compound  symmetry  functional  remark  result
monoclinic PdMoSe4  P21/c  r²SCAN  -  volume of the conventional unit cell 235.7 Å³; number of atoms in the cell 12
trigonal Ga3InP4  P3m1  DFT-LDA  -  unit cell volume 169.1 Å³; number of atoms in the cell 8
tetragonal CuTi3  P4/mmm  PET-OMat-S (machine-learned potential)  -  volume of the unit cell 63.25 Å³; number of atoms in the cell 4; volume per atom 15.81 Å³
monoclinic CmI2Cl  C2/m  r2SCAN+rVV10  -  volume of the unit cell (16 atoms) 666.4 Å³; volume per atom 41.65 Å³
ScOF  Pmn21  r²SCAN  -  conventional cell volume (6 atoms) 66.96 Å³
BaPbTi2O6  I4mm  GGA-PBEsol  -  unit cell volume (Z = 2) 253.8 Å³
tetragonal CoYC  P42/mmc  HSE  doubtful  cell volume V 94.06 Å³; number of formula units Z 2; volume per atom 15.68 Å³
TaNbZn  P4/nmm  PET-MAD-S 1.6 (machine-learned potential)  -  unit cell volume (Z = 2) 102.1 Å³
monoclinic CaSb2O6  C2/m  GGA-PBEsol  -  unit cell volume 252.9 Å³; number of formula units Z 2; volume per atom 14.05 Å³
Ti2InC  P63/mmc  r2SCAN, at 300 K with vibrations  -  volume of the unit cell 121.2 Å³; number of atoms in the cell 8
Ca2NiPt  Fm-3m  r²SCAN  -  volume of the unit cell 325.1 Å³; number of formula units Z 4
LiF  Fm-3m  rev-vdW-DF2  -  volume of the unit cell 65.60 Å³; number of atoms in the cell 8; volume per atom 8.200 Å³
monoclinic Pt2SSe3  P2/m  rev-vdW-DF2  -  unit cell volume (12 atoms) 241.8 Å³
orthorhombic Mo2W3Nb  Imma  r²SCAN  -  volume of the unit cell (24 atoms) 386.7 Å³; volume per atom 16.11 Å³
In4GaP2Sb3  C2  PET-OMat-S (machine-learned potential)  -  cell volume V 491.7 Å³; number of formula units Z 2
monoclinic Pb3S2Se  Cm  GGA-PBE  -  unit-cell volume 338.0 Å³; number of atoms in the cell 12
tetragonal ZnPt  P4/nmm  GGA-PBEsol  -  cell volume V (4 atoms) 57.35 Å³; volume per atom 14.34 Å³
orthorhombic RuTiO4  Cmmm  GGA-PBE  -  unit cell volume (12 atoms) 129.7 Å³; volume per atom 10.81 Å³
monoclinic YKSeS  C2/m  vdW-DF2  -  volume of the conventional unit cell 470.8 Å³; number of atoms in the cell 16
triclinic Bi3In3Te2Se4  P1  GGA-PBEsol  -  unit-cell volume 361.4 Å³; number of formula units Z 1; volume per atom 30.12 Å³
NaCl-type PuSe  -  r²SCAN  -  volume of the unit cell 209.4 Å³; number of formula units Z 4
orthorhombic C2H6Cl5SeTa  Cmc21  HSE06+D3  -  volume of the conventional unit cell 1087 Å³; number of formula units Z 4
Hg2SnGeAs4  I-42m  AM05  -  cell volume V 432.1 Å³; number of formula units Z 2
monoclinic TaTiC2  P2/m  PET-OMAD-S (machine-learned potential)  -  cell volume V 125.1 Å³; number of formula units Z 3; volume per atom 10.43 Å³